Simulation summary

Calculations on mobile electrons in Hg$_2$P$_2$O$_7$·2H$_2$O [#2] with HSE06 + SOC yield a thermopower at 900 K for a doping level of 1e+18 cm⁻³ of -551 uV/K, a thermopower at 900 K for a doping level of 1e+19 cm⁻³ of -354 uV/K and a thermopower at 900 K for a doping level of 1e+20 cm⁻³ of -170 uV/K.
With r2SCAN, we obtain for Ir$_2$CuGa [#225] a CIELAB lightness of 74, a color coordinate a* of 0.00, a b* of -1 and a C* of 1.
With HLE17, we obtain for PbSnSeTe [#186] a hole conductivity effective mass (directional harmonic mean) of 0.475 m_0.
With r2SCAN, we obtain for SrPd$_4$F$_{12}$ [#204] (remark: has imaginary modes; without LO-TO splitting) an ω$_{max}$(Γ) of 524 cm⁻¹.
With r²SCAN+rVV10, we obtain for I4/mmm In(101) on F-43m AlSb(111)B a shortest film–substrate distance of 2.78 Å and an interface dipole of -0.392 eV.
Calculations on Ba$_2$HoOsO$_6$ [#225] with r2SCAN yield a size of the spin moment μ$_S$ per osmium atom with spin-orbit interaction, neglecting 4f moments of 1.30 Bohr magnetons.
With r2SCAN, we obtain for Sr$_2$CaSn$_2$ [#127] a 11 component of the elastic stiffness tensor in Voigt notation of 65.1 GPa, a 12 component of the elastic stiffness tensor in Voigt notation of 19.6 GPa, a 13 component of the elastic stiffness tensor in Voigt notation of 21.1 GPa, a 33 component of the elastic stiffness tensor in Voigt notation of 51.0 GPa, a 44 component of the elastic stiffness tensor in Voigt notation of 27.1 GPa and a 66 component of the elastic stiffness tensor in Voigt notation of 36.1 GPa.
Calculations on BaSrF4 [I41/amd] (at 300 K) with r2SCAN yield a median phonon MFP for thermal transport of 40 nm, a median group velocity v$_g$ of the heat carriers of 2.4 km s⁻¹ and a median lifetime of heat-carrying phonons of 12 ps.
With r2SCAN, we obtain for CsH3P2O6 [P-1] (at 300 K) a median phonon MFP for thermal transport of 3.8 nm, a median group velocity v$_g$ of the heat carriers of 1.6 km s⁻¹ and a median lifetime of heat-carrying phonons of 2.8 ps.
Calculations on Cd$_2$ZnHgS$_4$ [#7] (periodic 2/2 multilayer) with LDA yield a hole conductivity effective mass (directional harmonic mean) of 0.249 m_0.
Calculations on MgTiPd$_2$Sb$_2$ [#122] with r2SCAN yield an energy separation between the two highest valence bands of 0.06 eV.
With r2SCAN, we obtain for Na$_3$LiTh$_2$S$_6$ [#12] a magnitude of C$_Q$(Th) of 778 MHz and a frequency of the uppermost Th NQR line of 233 MHz.